{"formula": "LiCa3OsO6", "sg": "R-3c", "xc": "HSE", "formation energy per atom [eV atom⁻¹]": -2.34}
{"formula": "Ta6AlGe", "sg": "Pm-3", "xc": "r²SCAN", "ε1 at 633 nm": 3.6, "imaginary permittivity ε″ at 633 nm": 26}
{"formula": "orthorhombic perovskite CaZrO3", "xc": "r²SCAN", "minimum site-exchange energy of two unlike atoms [eV]": 1.96}
{"formula": "CaMgCo2Ge2", "sg": "P-3m1", "xc": "r²SCAN", "highest spin moment in any atom-centred sphere [Bohr magnetons]": 1.25}
{"formula": "Fe5Sn", "sg": "P-3m1", "xc": "GGA-PBEsol", "V/N [Å3/atom]": 12.4}
{"formula": "PdV3O9", "sg": "C2/c", "xc": "r²SCAN", "B/G ratio": 1.66, "compressional wave velocity [km/s]": 4.36, "transverse sound velocity [km/s]": 2.52, "average sound velocity [km/s]": 2.80, "Debye temperature (ΘD) [K]": 335, "theoretical minimum κL [W/(m K)]": 0.85}
{"formula": "LaCrGe3", "sg": "P63/mmc", "case": "neutral Ge vacancy, Ge-rich", "xc": "r²SCAN", "formation energy before relaxation [eV]": 0.87, "Δμ_tot [Bohr magnetons]": 1.5}
{"formula": "LiCu2Sn", "sg": "P63/mmc", "xc": "r²SCAN", "V/N [Å3/atom]": 15.0}